[HSE] CoSb2O3Br2 in P-1: computed lowest direct bandgap = 3.51 eV, computed band-gap energy (incl. SOC) = 3.44 eV
[GGA-PBEsol] TaNb5S6 in P-31m, +2% (0001) biaxial strain: DOS within ~0.4 eV of E_F = 0.609 states/eV per atom, mean in-plane stress (negative in compression) = 5.843 GPa
[CHGNet 0.3.0 (machine-learned potential)] Sr2PdCu in R3m, -3% biaxial strain in the (11-20) plane, other dimensions held: wavenumber of the lowest-lying optical phonon at the Brillouin zone centre (negative if imaginary) = 48.89 1/cm
[vdW-DF-cx] CdAlSiN3 in P21: directionally averaged hole effective mass (harmonic mean) = 1.367 m_e
[r2SCAN with spin–orbit coupling] AgIn5Se8 in P-42m: valence-band spin-splitting energy = 0.00 meV, spin splitting of the conduction band = 0.00 meV, spin-splitting strength α in the conduction band = 0.06 eV Å
[r2SCAN+rVV10] P21/m MoTe2(001) on Pnma YF3(010): shortest nearest-neighbour distance across the interface = 3.12 Å, interfacial dipole shift = -0.07 eV
[r²SCAN] santarosaite (copper(II) metaborate): first-neighbor distance r(B–O) = 1.45 Å, first-neighbor distance r(Cu–O) = 1.90 Å
[the Boltzmann equation for a metal (on r2SCAN's electron-phonon coupling, with PBEsol's spin-orbit correction)] Co9SnGe8 in P-6m2, spin-orbit: if heavy: phonon-limited electrical resistivity at 300 K = 9.75 μΩ-cm, phonon-limited resistivity at 300 K along the most conductive direction (r2SCAN, with any spin-orbit correction) = 3.54 μΩ-cm, resistivity anisotropy ρ_max/ρ_min (r2SCAN, with any spin-orbit correction) = 22.58, r2SCAN electron mean free path at 300 K, including any spin-orbit correction = 12.9 nm, electron transport relaxation time τ_tr at 300 K (Drude model, r2SCAN, incl. any SOC correction) = 21.2 fs, 300 K resistivity of 8-nm-wide square nanowires from r2SCAN, corrected for spin-orbit interaction where applicable = 5.3 μΩ-cm
[r2SCAN+rVV10] Cu2ReCl6 in P-3: energy gain ΔE of the spin-spiral (SS) state vs. the lowest collinear state = 1.6 meV per magnetic atom, spin rotation per unit length along the spiral propagation direction = 497 ° per nm, spin-spiral wavelength λ = 7 Å, deviation from collinearity of the nearest mutually rotated spins in the spin spiral = 60 °
[r2SCAN+rVV10 with HSE06 band edges] Re(0001) in contact with LaAlO3(10−14): barrier height Φ_Bn = 1.55 eV
[r2SCAN+rVV10 with HSE06 band edges] PtOF2 in Pca21, O-on-F antisite, site 4a: 0.16 0.73 0.17 (remark: further charges may be stable): (0/-) charge transition level above the VBM = 1.93 eV, (0/-) charge transition level below the CBM = 0.49 eV
[r2SCAN+rVV10] film of Au(111) on AlGaN2(100) [wurtzite (11-20)], lattice match 3: shortest nearest-neighbour distance across the interface = 2.27 Å, interfacial dipole shift = 0.784 eV
[r²SCAN] LaAu2Al4Ge in P4/nmm: ε″ (interband, 0.5 eV) = 53, ε″ (interband, 0.75 eV) = 40, ε″ (interband, 1 eV) = 25, ε″ (interband, 1.25 eV) = 21, ε″ (interband, 1.5 eV) = 17, ε″ (interband, 2 eV) = 17
[HSE06 with spin–orbit coupling] ZrRhBi in F-43m: σ/τ (undoped, 600 K) = 7.1e-05 ×10¹⁸ per Ω m s, σ/τ (undoped, 900 K) = 0.0073 ×10¹⁸ per Ω m s
[GW (G₀W₀@PBEsol)] Nb2VMo in Fm-3m: DOS within ~0.2 eV of E_F = 1.263 states/eV per atom, mean carrier speed at the Fermi energy = 4.957 10⁵ m/s
[HSE] (112)-oriented Cu4Ga3AlSe8 surface in P1, outermost layer Cu2GaAlSe4, subsurface Cu2Ga2Se4, from the bulk band edges: surface electron affinity = 4.2 eV